{"formula": "monoclinic AgAlSeS", "sg": "Cc, monoclinic", "xc": "HSE06 hybrid DFT", "cell volume (16 atoms) [Å³]": 368.5, "volume per atom [Å³]": 23.03}
{"formula": "orthorhombic CaCuZn₂Sn", "sg": "Fmm2, orthorhombic", "xc": "rev-vdW-DF2", "cell volume [Å³]": 412.8, "number of atoms in the cell": 20}
{"formula": "trigonal Co₂In₃", "sg": "P3̄m1, trigonal", "xc": "AM05", "volume of the unit cell (5 atoms) [Å³]": 85.37}
{"formula": "tetragonal FeCo₆Ni₃", "sg": "P4/mmm, tetragonal", "xc": "r2SCAN meta-GGA", "cell volume [Å³]": 108.1, "number of atoms in the cell": 10, "volume per atom [Å³]": 10.81}
{"formula": "cubic LiMnRhAs", "sg": "F4̄3m, cubic", "xc": "r2SCAN meta-GGA", "cell volume (16 atoms) [Å³]": 219.5}
{"formula": "NiAu3In8", "sg": "Pm-3m", "xc": "PET-OMAD-S (machine-learned potential)", "unit-cell volume [Å³]": 266.1, "number of formula units Z": 1, "volume per atom [Å³]": 22.17}
{"formula": "trigonal BaAl₂Zr₂O₈", "sg": "P3̄, trigonal", "xc": "r2SCAN meta-GGA", "unit cell volume [Å³]": 230.8, "number of formula units Z": 1}
{"formula": "tetragonal Sr₂Pd₄ZnGe₃", "sg": "P4̄m2, tetragonal", "xc": "OFR2", "unit cell volume [Å³]": 193.4, "number of formula units Z": 1}